Simulation summary

* Sr16Ti8O31 (space group P-1): r2SCAN+U avg. Bader charge (Sr) 1.58 e, avg. Bader charge (Ti) 2.24 e, avg. Bader charge (O) -1.40 e
* Cd3Mg2Se5 (space group Imm2): PBEsol Debye temperature ΘD from the average sound velocity 199.2 K
* Cs2MgU2Se6 (space group C2/m): r2SCAN+rVV10 absolute value of the nuclear quadrupole coupling constant of magnesium 0.754 MHz, max. NQR freq. (Mg) 0.217 MHz
* Cr2Al (space group P-3m1), (10-10) facet, d_slab = 7.0 Å: MACE-MPA-0 (machine-learned potential) surface energy per unit area 2.77 J m-2
* Si39C41 (space group C2): r²SCAN clamped-ion permittivity ε∞ computed with the r2SCAN functional 6.57
* V7Ni (space group I4/mmm): r²SCAN nearest-neighbour spacing d(V–V) 2.52 Å, first-neighbor distance r(V–Ni) 2.56 Å
* BaRh(PO4)2 (space group C2/m): r²SCAN D(EF) 0.22 per eV per atom
* Y2FePt4Ge3 (space group P-4m2): r²SCAN mean atoms-in-molecules (AIM) basin volume for Y 15.4 Å^3, mean atoms-in-molecules (AIM) basin volume for Fe 12.2 Å^3, mean atoms-in-molecules (AIM) basin volume for Pt 23.1 Å^3, mean atoms-in-molecules (AIM) basin volume for Ge 15.3 Å^3